{"compound": "Nb2RhAl3", "space_group": "P63/mmc", "method": "r2SCAN", "energy above hull (E_hull) [meV/atom]": 0.0, "E_coh per atom [eV atom⁻¹]": 5.52, "electronic DOS g(EF) [per eV per atom]": 0.61, "Sommerfeld parameter γ from the bare DOS at EF [mJ/(mol K²)]": 8.70, "mass density [g cm⁻³]": 6.64}
{"compound": "AlZn₁₁Sr", "space_group": "#12", "method": "r2SCAN", "energy above hull (E_hull) [meV/atom]": 76, "E_coh per atom [eV atom⁻¹]": 1.80, "electronic DOS g(EF) [per eV per atom]": 0.21, "Sommerfeld parameter γ from the bare DOS at EF [mJ/(mol K²)]": 6.4, "mass density [g cm⁻³]": 6.65}
{"compound": "SnNi₁₅Ge₄", "space_group": "#123", "method": "r2SCAN", "energy above hull (E_hull) [meV/atom]": 7, "E_coh per atom [eV atom⁻¹]": 4.64, "electronic DOS g(EF) [per eV per atom]": 0.46, "Sommerfeld parameter γ from the bare DOS at EF [mJ/(mol K²)]": 21.6, "mass density [g cm⁻³]": 9.45, "DFT+SOC formation energy [eV atom⁻¹]": -0.216}
{"compound": "Zr6CoNi", "space_group": "I4/mmm", "method": "r2SCAN", "energy above hull (E_hull) [meV/atom]": 51, "E_coh per atom [eV atom⁻¹]": 5.58, "electronic DOS g(EF) [per eV per atom]": 0.67, "Sommerfeld parameter γ from the bare DOS at EF [mJ/(mol K²)]": 12.72, "mass density [g cm⁻³]": 7.00}
{"compound": "PdCa₂Si", "space_group": "#160", "method": "r²SCAN+rVV10", "energy above hull (E_hull) [meV/atom]": 101, "E_coh per atom [eV atom⁻¹]": 4.04, "electronic DOS g(EF) [per eV per atom]": 0.58, "Sommerfeld parameter γ from the bare DOS at EF [mJ/(mol K²)]": 5.52, "mass density [g cm⁻³]": 3.13}
{"compound": "RhNiSrAs₂", "space_group": "#119", "method": "r2SCAN", "energy above hull (E_hull) [meV/atom]": 44, "E_coh per atom [eV atom⁻¹]": 4.29, "electronic DOS g(EF) [per eV per atom]": 0.74, "Sommerfeld parameter γ from the bare DOS at EF [mJ/(mol K²)]": 8.75, "mass density [g cm⁻³]": 6.84}
{"compound": "BaCa2MgAg4", "space_group": "R-3m", "method": "r2SCAN", "energy above hull (E_hull) [meV/atom]": 79, "E_coh per atom [eV atom⁻¹]": 2.63, "electronic DOS g(EF) [per eV per atom]": 0.57, "Sommerfeld parameter γ from the bare DOS at EF [mJ/(mol K²)]": 10.64, "mass density [g cm⁻³]": 5.12}
{"compound": "Rb2AgU3Se8", "space_group": "Cm", "method": "r²SCAN+rVV10", "energy above hull (E_hull) [meV/atom]": 68, "E_coh per atom [eV atom⁻¹]": 4.51, "electronic DOS g(EF) [per eV per atom]": 0.14, "Sommerfeld parameter γ from the bare DOS at EF [mJ/(mol K²)]": 4.8, "mass density [g cm⁻³]": 5.70, "DFT+SOC formation energy [eV atom⁻¹]": -1.342}
{"compound": "UMn₂Na₂Se₆", "space_group": "#12", "method": "r²SCAN+rVV10", "energy above hull (E_hull) [meV/atom]": 19, "E_coh per atom [eV atom⁻¹]": 4.03, "electronic DOS g(EF) [per eV per atom]": 0.18, "Sommerfeld parameter γ from the bare DOS at EF [mJ/(mol K²)]": 4.6, "mass density [g cm⁻³]": 5.39, "DFT+SOC formation energy [eV atom⁻¹]": -1.181}
{"compound": "Pd₅Fe₃", "space_group": "#123", "method": "r2SCAN", "energy above hull (E_hull) [meV/atom]": 3, "E_coh per atom [eV atom⁻¹]": 4.46, "electronic DOS g(EF) [per eV per atom]": 0.59, "Sommerfeld parameter γ from the bare DOS at EF [mJ/(mol K²)]": 11.04, "mass density [g cm⁻³]": 10.35}
{"compound": "AlMgSc", "space_group": "#194", "method": "r2SCAN", "energy above hull (E_hull) [meV/atom]": 34, "E_coh per atom [eV atom⁻¹]": 3.40, "electronic DOS g(EF) [per eV per atom]": 0.28, "Sommerfeld parameter γ from the bare DOS at EF [mJ/(mol K²)]": 1.98, "mass density [g cm⁻³]": 2.66}
{"compound": "La7As5Te", "space_group": "Cmcm", "method": "r²SCAN+rVV10", "energy above hull (E_hull) [meV/atom]": 39, "E_coh per atom [eV atom⁻¹]": 5.33, "electronic DOS g(EF) [per eV per atom]": 0.50, "Sommerfeld parameter γ from the bare DOS at EF [mJ/(mol K²)]": 15.3, "mass density [g cm⁻³]": 6.06, "DFT+SOC formation energy [eV atom⁻¹]": -1.689}
{"compound": "La3CoGe", "space_group": "P21/m", "method": "r2SCAN", "energy above hull (E_hull) [meV/atom]": 105, "E_coh per atom [eV atom⁻¹]": 4.47, "electronic DOS g(EF) [per eV per atom]": 0.88, "Sommerfeld parameter γ from the bare DOS at EF [mJ/(mol K²)]": 10.35, "mass density [g cm⁻³]": 6.75}
{"compound": "La4Pt3Si", "space_group": "Pmm2", "method": "r2SCAN", "energy above hull (E_hull) [meV/atom]": 24, "E_coh per atom [eV atom⁻¹]": 5.81, "electronic DOS g(EF) [per eV per atom]": 0.65, "Sommerfeld parameter γ from the bare DOS at EF [mJ/(mol K²)]": 12.32, "mass density [g cm⁻³]": 9.44, "DFT+SOC formation energy [eV atom⁻¹]": -1.112}
{"compound": "CuNiCa", "space_group": "#74", "method": "r2SCAN", "energy above hull (E_hull) [meV/atom]": 7, "E_coh per atom [eV atom⁻¹]": 3.65, "electronic DOS g(EF) [per eV per atom]": 0.33, "Sommerfeld parameter γ from the bare DOS at EF [mJ/(mol K²)]": 2.34, "mass density [g cm⁻³]": 5.67}
{"compound": "Y2Pd5Ag", "space_group": "I4/mmm", "method": "r2SCAN", "energy above hull (E_hull) [meV/atom]": 11, "E_coh per atom [eV atom⁻¹]": 4.77, "electronic DOS g(EF) [per eV per atom]": 0.18, "Sommerfeld parameter γ from the bare DOS at EF [mJ/(mol K²)]": 3.44, "mass density [g cm⁻³]": 9.73}
{"compound": "Ga₂Pt₉Hf", "space_group": "#123", "method": "r2SCAN", "energy above hull (E_hull) [meV/atom]": 4, "E_coh per atom [eV atom⁻¹]": 5.97, "electronic DOS g(EF) [per eV per atom]": 0.58, "Sommerfeld parameter γ from the bare DOS at EF [mJ/(mol K²)]": 16.4, "mass density [g cm⁻³]": 18.72, "DFT+SOC formation energy [eV atom⁻¹]": -0.678}
{"compound": "Cu2AgAu", "space_group": "Cm", "method": "r2SCAN", "energy above hull (E_hull) [meV/atom]": 67, "E_coh per atom [eV atom⁻¹]": 3.50, "electronic DOS g(EF) [per eV per atom]": 0.29, "Sommerfeld parameter γ from the bare DOS at EF [mJ/(mol K²)]": 2.72, "mass density [g cm⁻³]": 12.42, "DFT+SOC formation energy [eV atom⁻¹]": 0.012}
{"compound": "Sn₂Sc₄C", "space_group": "#139", "method": "r2SCAN", "energy above hull (E_hull) [meV/atom]": 0.0, "E_coh per atom [eV atom⁻¹]": 5.18, "electronic DOS g(EF) [per eV per atom]": 0.07, "Sommerfeld parameter γ from the bare DOS at EF [mJ/(mol K²)]": 1.12, "mass density [g cm⁻³]": 4.81, "DFT+SOC formation energy [eV atom⁻¹]": -0.856}
{"compound": "SrBa₅Sb₄", "space_group": "#12", "method": "r²SCAN+rVV10", "energy above hull (E_hull) [meV/atom]": 78, "E_coh per atom [eV atom⁻¹]": 3.64, "electronic DOS g(EF) [per eV per atom]": 0.04, "Sommerfeld parameter γ from the bare DOS at EF [mJ/(mol K²)]": 1.0, "mass density [g cm⁻³]": 4.84, "DFT+SOC formation energy [eV atom⁻¹]": -1.217}
{"compound": "Cu₈Mg₃Sc", "space_group": "#156", "method": "r2SCAN", "energy above hull (E_hull) [meV/atom]": 7, "E_coh per atom [eV atom⁻¹]": 3.53, "electronic DOS g(EF) [per eV per atom]": 0.58, "Sommerfeld parameter γ from the bare DOS at EF [mJ/(mol K²)]": 16.6, "mass density [g cm⁻³]": 6.12}
{"compound": "Al₃MgLa₂", "space_group": "#194", "method": "r2SCAN", "energy above hull (E_hull) [meV/atom]": 0.0, "E_coh per atom [eV atom⁻¹]": 3.84, "electronic DOS g(EF) [per eV per atom]": 0.47, "Sommerfeld parameter γ from the bare DOS at EF [mJ/(mol K²)]": 6.60, "mass density [g cm⁻³]": 4.49}
{"compound": "Ir₆MnW", "space_group": "#123", "method": "r2SCAN", "energy above hull (E_hull) [meV/atom]": 0.0, "E_coh per atom [eV atom⁻¹]": 7.08, "electronic DOS g(EF) [per eV per atom]": 0.57, "Sommerfeld parameter γ from the bare DOS at EF [mJ/(mol K²)]": 10.72, "mass density [g cm⁻³]": 20.26, "DFT+SOC formation energy [eV atom⁻¹]": -0.336}
{"compound": "PtV₁₁", "space_group": "#71", "method": "r2SCAN", "energy above hull (E_hull) [meV/atom]": 0.0, "E_coh per atom [eV atom⁻¹]": 4.95, "electronic DOS g(EF) [per eV per atom]": 1.02, "Sommerfeld parameter γ from the bare DOS at EF [mJ/(mol K²)]": 28.8, "mass density [g cm⁻³]": 7.86, "DFT+SOC formation energy [eV atom⁻¹]": -0.198}